Simulation summary

TiAl3-type Pd3In, +1.2% shear strain between [100] and [001] by r2SCAN → mean density of states in a window of roughly ±0.2 eV centred on EF 0.383 states/eV per atom, mean Fermi velocity ⟨vF⟩ 6.829 10⁵ m/s, total energy per atom referenced to zero strain 0.592 meV per atom, shearing stress 0.963 GPa
RbVH2Cl8 (P-1) by r2SCAN+rVV10 → electron effective mass at 16° from the b axis 5.0 m₀, me* at 18° from the (100) plane normal 6.8 m₀, effective mass of electrons at an angle of 2° to the normal of the ab plane 18 m₀
monoclinic Hf2Ag3In2 (C2/m, no. 12) by r2SCAN → absorption cross section per unit volume of a small sphere in water from 400 to 700 nm 14 μm²/μm³, absorption cross section per unit volume of a small sphere in water from 700 to 1350 nm 4.9 μm²/μm³
Fe6CoSi (P4/mmm) by r2SCAN+rVV10 → net magnetic moment μ 2.11 Bohr magnetons per atom
tetragonal Fe2Rh3Cu (P4/mmm, no. 123) by r2SCAN → imaginary part of the dielectric constant due to interband transitions at 3 eV 20, imaginary part of the dielectric constant due to interband transitions at 5 eV 6.2
monoclinic TlAgMgCl4 (P21/m, no. 11) by r2SCAN+rVV10 → Tl 6s orbital occupancy per atom 2.0, occupied Tl 6s band centre relative to the VBM -3.33 eV, Tl 6p orbital occupancy per atom 0.7, Ag 4d orbital occupancy per atom 9.9, occupied Ag 4d band centre relative to the VBM -1.58 eV, Cl 3p orbital occupancy per atom 5.6
Zr0.39Hf0.35Ti0.17La0.09O1.955 glass by r2SCAN+rVV10 (remark: a learned potential made the glass) → Cahill-Watson-Pohl minimum thermal conductivity at T = 300 K 0.96 W m-1 K-1, glass-limit thermal conductivity from Cahill's formula for T ≫ ΘD 1.1 W m-1 K-1, longitudinal speed of sound 5.17 km s⁻¹, S-wave velocity 2.66 km s⁻¹
rhombohedral MoH3F3 (R3m, no. 160), at 12 GPa by G0W0+BSE → Eb^exc of the direct-exciton ground state 2.128 eV, energy of the first bright exciton 3.394 eV, n(589 nm) with excitonic effects 2.101
monoclinic Co3Mn7O11 (P21, no. 4), element: Mn by PBEsol+U+V → mean Hubbard parameter U from linear-response calculations 6.64 eV, mean linear-response V (metal–ligand) 0.92 eV, d character of the VBM (PBEsol+U+V) 28 %
LaNi4In6 (I-42m) by r2SCAN → closest Ni–In contact distance 2.57 angstrom, closest La–Ni contact distance 3.28 angstrom
monoclinic C5H9N5S (P21/c, no. 14) by r2SCAN+rVV10 → average C Bader charge 0.70 e, average H Bader charge 0.31 e, average N Bader charge -1.28 e, average S Bader charge 0.06 e
triclinic BaPd(IO3)4 (P1, no. 1) by r2SCAN → frequency of the strongest Raman-active phonon 763 cm-1, area fraction of the most intense Raman line in per cent 10, scattering efficiency per unit path length and solid angle of the strongest Raman peak 420 ×10⁻⁹ per cm per sr, total Raman scattering efficiency S 4300 ×10⁻⁹ per cm per sr, isotropic average of the electronic dielectric tensor 3.88
triclinic ordered Ge0.3125Si0.6875 (P1, no. 1) by r2SCAN (remark: signs depend on the cell's orientation) → bare electronic contribution to r33 0.02 pm/V, bare electronic contribution to r53 0.02 pm/V, bare electronic contribution to r31 0.02 pm/V, bare electronic contribution to r61 0.02 pm/V, bare electronic contribution to r12 0.02 pm/V, bare electronic contribution to r22 -0.02 pm/V
monoclinic CaCuGeO4·H2O (P21/c, no. 14) by HSE06 → computed smallest direct band-gap energy Eg,dir 4.17 eV
trigonal RbNiIrCl6 (P312, no. 149) by r2SCAN+U+rVV10 → electron mass m* in the basal (ab) plane 33 m₀, electron effective mass along the c axis 17 m₀
orthorhombic V4NiGa(100) (Cmmm, no. 65), 3.9 Å film by r2SCAN → workfunction 4.41 eV